Calculations on SrHfS3 (No. 148) with r2SCAN+rVV10 yield a Hf–S nearest-neighbor distance of 2.52 Å and a Sr–S nearest-neighbor distance of 2.91 Å.

Calculations on AsP (No. 164) with r2SCAN+rVV10 yield an As–P nearest-neighbor distance of 2.37 Å.

With r2SCAN+rVV10, we obtain for YZrSb (I4/mmm) a shortest Zr–Zr bond length of 3.01 Å, a Zr–Sb nearest-neighbor distance of 3.06 Å and an Y–Sb nearest-neighbor distance of 3.10 Å.

With r2SCAN, we obtain for Sc4NiRu (P4/mmm) a Sc–Ni nearest-neighbor distance of 2.71 Å and a Sc–Ru nearest-neighbor distance of 2.73 Å.

Calculations on C17H15BrO3S (P-1) with r2SCAN+rVV10 yield a C–H nearest-neighbor distance of 1.08 Å, a C–O nearest-neighbor distance of 1.36 Å, a shortest C–C bond length of 1.37 Å, an O–S nearest-neighbor distance of 1.44 Å and a C–Br nearest-neighbor distance of 1.91 Å.

With r2SCAN+rVV10, we obtain for Y3SnSe2 (No. 15) an Y–Se nearest-neighbor distance of 2.93 Å and an Y–Sn nearest-neighbor distance of 2.97 Å.

With r2SCAN, we obtain for Ba4PdBi (No. 15) a Ba–Pd nearest-neighbor distance of 3.14 Å and a Ba–Bi nearest-neighbor distance of 3.59 Å.

Calculations on InRuO4 (No. 14) with r2SCAN yield a Ru–O nearest-neighbor distance of 1.91 Å and an In–O nearest-neighbor distance of 2.10 Å.

With r2SCAN, we obtain for Na2Pb(SeO4)2 (No. 166) a Se–O nearest-neighbor distance of 1.64 Å, a Na–O nearest-neighbor distance of 2.44 Å and a Pb–O nearest-neighbor distance of 2.58 Å.

Calculations on NpIr2P2 (P4/nmm) with r2SCAN yield an Ir–P nearest-neighbor distance of 2.33 Å and a Np–P nearest-neighbor distance of 3.11 Å.

With r2SCAN+rVV10, we obtain for Sr5Se4S (No. 139) a Sr–S nearest-neighbor distance of 3.03 Å and a Sr–Se nearest-neighbor distance of 3.07 Å.

With r2SCAN, we obtain for Cs4KPb3F12 (No. 229) a Pb–F nearest-neighbor distance of 2.28 Å, a K–F nearest-neighbor distance of 2.50 Å and a Cs–F nearest-neighbor distance of 3.38 Å.